DFT results

crystal & symmetry & system & theory & remark & result \\
\hline
Nb$_3$O$_6$Sc & R$\bar{3}$, No. 148 & - & r2SCANh & - & computed smallest direct band-gap energy E$_g$,dir 1.14 eV; computed SOC-corrected band gap 1.13 eV; volumetric mass density 5.12 g/cm³; ΔE vs. competing phases 75 meV atom⁻¹ \\
La3Ge3Cl2 & C2/m & (001) surface, ending in Ge over Cl & r2SCAN+rVV10 & - & γ$_{surf}$ 0.72 J/m^2 \\
ScRuB2 & Pnma & - & r2SCAN & - & formation enthalpy -0.76 eV per atom \\
Cl$_7$Na$_2$RbSn$_2$ & Imm2, No. 44 & - & r2SCAN+rVV10 & - & number of electrons in occupied 4p states per Rb atom 6.0; band center ε_4p − E$_{VBM}$ of occupied Rb states -10.99 eV; number of electrons in occupied 5s states per Sn atom 1.9; band center ε_5s − E$_{VBM}$ of occupied Sn states -5.26 eV; number of electrons in occupied 5p states per Sn atom 1.5; number of electrons in occupied 3p states per Cl atom 5.6 \\
Ag$_4$YZn$_2$ & I4/mmm, No. 139 & - & r2SCAN & - & B$_0$ 96 GPa \\
NiO$_9$P$_2$VZn & Pnma, No. 62 & - & r2SCAN+U & - & computed band gap E$_g$ 1.83 eV \\
O$_{14}$S$_2$Sm$_2$Te$_2$Zn & P$\bar{1}$, No. 2 & - & r2SCAN & - & average on-site force constant of Sm 212 N/m; average on-site force constant of Zn 148 N/m; average on-site force constant of Te 490 N/m; average on-site force constant of S 1230 N/m; average on-site force constant of O 299 N/m \\
AgLa$_3$ & P4/mmm, No. 123 & (100) facet, terminated by LaAg over 2 La & r2SCAN & - & WF 3.06 eV \\
GeLu & Cmcm, No. 63 & - & optB88-vdW & - & computed band gap E$_g$ 0.00 eV \\
B$_3$Co$_7$Tm$_2$ & P6/mmm, No. 191 & - & r2SCAN & - & volumetric mass density 9.62 g/cm³ \\
LaRh$_4$Sn$_3$Sr$_2$ & P$\bar{4}$m2, No. 115 & - & r2SCAN & - & Sr 4d partial density of states at the Fermi level per eV per Sr atom 0.35; La 5d partial density of states at the Fermi level per eV per La atom 0.34; La 4f partial density of states at the Fermi level per eV per La atom 0.054; Rh 4d partial density of states at the Fermi level per eV per Rh atom 0.45; Sn 5s partial density of states at the Fermi level per eV per Sn atom 0.020; Sn 5p partial density of states at the Fermi level per eV per Sn atom 0.47 \\
CdO$_8$S$_2$Sr & P$\bar{3}$, No. 147 & - & r2SCAN & - & hole eff. mass (ab plane) 3.5 m0; c-axis hole effective mass 2.7 m0 \\
CaAl2O(BO3)2 & R-3c & Al and B on each other's sites, charge: 0 & r2SCAN & ends as another defect, in which an exchanged atom lies far from the site that it was given & ΔE for site exchange of a nearby atom pair 2.32 eV \\
AsCuSr & P6$_3$/mmc, No. 194 & at 600 kelvin & r2SCAN & - & intragrain lattice thermal conductivity along a for a grain size of 100 nm 2.3 W m-1 K-1; intragrain lattice thermal conductivity along b for a grain size of 100 nm 2.3 W m-1 K-1; phonon thermal conductivity in the c direction inside one 100 nm grain 1.6 W m-1 K-1 \\
CuS$_2$Ta & P6$_3$mc, No. 186 & - & r2SCAN & - & resistivity–mean free path product along the worst axis 751 ×10⁻¹⁶ Ω m² \\
HfO$_4$Zr & Pc, No. 7 & complex formed by titanium substituting for hafnium and scandium substituting for hafnium, long-range-ordered alloy & HSE06 & shallow levels aren't counted & lowest stable net charge -3 e \\
Sc$_3$Se & Pnma, No. 62 & - & r2SCAN & metallic, and in good metals electrons carry most of the heat & bulk-to-shear modulus ratio 1.52; speed of sound (longitudinal) 5.59 km s⁻¹; speed of sound (transverse waves) 3.31 km s⁻¹; mean sound velocity v$_m$ 3.66 km s⁻¹; Debye temperature θ$_D$ 390 K; κ$_{min}$ 0.87 W m-1 K-1 \\
Mg$_2$NbNi$_3$Sb$_3$ & Cc, No. 9 & 121Sb Mössbauer spectrum & r2SCAN & - & site-averaged isomer shift δ$_{IS}$ (rel. to InSb) 2.41 mm/s \\
Ge$_2$NbSi$_4$Ta$_2$ & C222, No. 21 & - & MACE-MPA-0 (machine-learned potential) & - & modulus of rigidity (Hill average) 136.8 GPa; Young's modulus E in the Hill approximation 339.8 GPa; Poisson's ratio (Voigt–Reuss–Hill average) 0.242; longitudinal sound velocity v$_l$ (polycrystalline) 6.781 km s⁻¹; polycrystalline transverse sound velocity 3.956 km s⁻¹; Debye temperature from elastic constants 529.2 K \\
O$_8$Ti$_3$Zn$_2$ & C2/m, No. 12 & electrons & HSE06 + SOC & - & maximum S²σ/τ at 300 K 6.2 ×10¹⁰ W/(m K² s); maximum S²σ/τ at 600 K 17 ×10¹⁰ W/(m K² s); maximum S²σ/τ at 900 K 30 ×10¹⁰ W/(m K² s) \\
rutile O$_2$Sn & - & (210) facet & r2SCAN+rVV10 & - & γ$_{surf}$ 1.84 J/m^2 \\
GePdTi & Pnma, No. 62 & holes & r2SCAN + SOC & The undoped crystal's own electrons and holes change the coefficient by 10 μV/K or more up to 10²⁰ per cm³ at 300 K, up to 10²¹ at 600 K and up to 10²¹ at 900 K, and the second set's often at heavier doping and lower temperature too. Those values hang on the overlap, and on giving electrons and holes the same relaxation time. HSE06 gives these bands no gap & S (300 K, doping 1e+18 cm⁻³) 21 μV/K; S (300 K, doping 1e+19 cm⁻³) 24 μV/K; S (300 K, doping 1e+20 cm⁻³) 51 μV/K; S (300 K, doping 1e+21 cm⁻³) 70 μV/K \\
Hf$_2$In$_3$Pd$_4$ & P$\bar{3}$m1, No. 164 & - & r2SCAN & - & number of electrons in occupied 5d states per Hf atom 2.8; occupied Hf 5d band centre relative to E$_F$ -2.87 eV; number of electrons in occupied 4d states per Pd atom 9.3; occupied Pd 4d band centre relative to E$_F$ -3.66 eV; number of electrons in occupied 5s states per In atom 1.0; occupied In 5s band centre relative to E$_F$ -6.59 eV \\
melt-quenched amorphous Si-Ba-O-N (cation ratio Si:Ba = 90:10, N/(N+O) = 0.55) & - & - & r2SCAN+rVV10 & a learned potential made the glass & minimum thermal conductivity κ$_{min}$ at 300 K from the Cahill model 1.3 W m-1 K-1; Cahill-Pohl minimum thermal conductivity at high temperature 1.6 W m-1 K-1; longitudinal wave velocity 7.35 km s⁻¹; transverse acoustic velocity 4.24 km s⁻¹ \\